* hexagonal cesium erbium telluride CsErTe₂ (#194): PBEsol, with the gap widened to HSE06's (remark: 4f levels left out) electronic permittivity with the gap widened to HSE06's 6.2, static permittivity with the gap widened to HSE06's 14.7
* CdAs2 (I4122), carriers: holes: PBEsol, with the gap widened to HSE06's electronic permittivity with the gap widened to HSE06's 12.3, static permittivity with the gap widened to HSE06's 18.6
* tetragonal silicon(IV) sulfide (SiS₂) (#137): PBEsol, with the gap widened to HSE06's electronic permittivity with the gap widened to HSE06's 4.7, static permittivity with the gap widened to HSE06's 7.2